- Eu2CoH6Cl [R-3m]: DFT-r2SCAN largest atomic moment 6.66 μB, magnetisation 1.27 T, lead of parallel spins over the best other order 3 meV per magnetic atom